{"compound": "Mo8Ta3 (110)", "space_group": "C2/m, no. 12", "system": "8.3 Å thick film", "method": "HSE", "electronic density of states near the Fermi level (within about 0.2 eV) [states/eV per atom]": 0.550}
{"compound": "CaNiSn", "space_group": "P4/nmm", "method": "r²SCAN", "electronic density of states near the Fermi level (within about 0.2 eV) [states/eV per atom]": 0.701}
{"compound": "Rh3MnHf4", "space_group": "P4/mmm, no. 123", "system": "+1.6% uniaxial strain parallel to [110]", "method": "GGA-PBEsol", "electronic density of states near the Fermi level (within about 0.2 eV) [states/eV per atom]": 0.656, "ΔE vs. the undeformed cell [meV atom⁻¹]": 1.331, "uniaxial stress (tension positive) [GPa]": 1.512}
{"compound": "WV", "space_group": "Cmmm, no. 65", "system": "keeping the TaW lattice", "method": "LDA", "electronic density of states near the Fermi level (within about 0.2 eV) [states/eV per atom]": 1.127, "average v_F [10⁵ m/s]": 4.173, "Drude ħω_p (rms average over x, y and z) [eV]": 6.469, "directionally averaged resistivity–mean free path product [10⁻¹⁶ Ω m²]": 6.474}
{"compound": "AlPt4Ti", "space_group": "Cmmm, no. 65", "system": "(001)-plane biaxial strain: +3%, cell clamped out of plane", "method": "HSE", "electronic density of states near the Fermi level (within about 0.2 eV) [states/eV per atom]": 0.359, "ΔE vs. the undeformed cell [meV atom⁻¹]": 34.86, "average in-plane normal stress (+ tensile, − compressive) [GPa]": 11.32}
{"compound": "Ni2YbGe2", "space_group": "I4/mmm, no. 139", "method": "GGA-PBEsol", "remark": "doubtful: two programs disagree under PBEsol", "electronic density of states near the Fermi level (within about 0.2 eV) [states/eV per atom]": 0.623}
{"compound": "NbBaAs2", "space_group": "R-3m, no. 166", "method": "optB88-vdW", "electronic density of states near the Fermi level (within about 0.2 eV) [states/eV per atom]": 0.702, "average v_F [10⁵ m/s]": 3.234}
{"compound": "YC6", "space_group": "R-3m, no. 166", "method": "HSEsol", "electronic density of states near the Fermi level (within about 0.2 eV) [states/eV per atom]": 0.177}
{"compound": "Ga2InAu2", "space_group": "P6_3/mmc, no. 194", "system": "+2% uniaxial strain parallel to [0001]", "method": "rev-vdW-DF2", "electronic density of states near the Fermi level (within about 0.2 eV) [states/eV per atom]": 0.342, "ΔE vs. the undeformed cell [meV atom⁻¹]": 3.066, "uniaxial stress (tension positive) [GPa]": 2.218}
{"compound": "TiMoPtNi", "space_group": "Pmmm", "method": "WC", "electronic density of states near the Fermi level (within about 0.2 eV) [states/eV per atom]": 0.810, "average v_F [10⁵ m/s]": 3.808}
{"compound": "InCu4Sc", "space_group": "F-43m, no. 216", "system": "+1.6% uniaxial strain parallel to [001]", "method": "HSE", "electronic density of states near the Fermi level (within about 0.2 eV) [states/eV per atom]": 0.072, "ΔE vs. the undeformed cell [meV atom⁻¹]": 1.440, "uniaxial stress (tension positive) [GPa]": 2.028}
{"compound": "Au2Ba8P (110)", "space_group": "C2/m, no. 12", "system": "15.9 Å thick film", "method": "r²SCAN+D3(BJ)-ATM", "electronic density of states near the Fermi level (within about 0.2 eV) [states/eV per atom]": 1.030}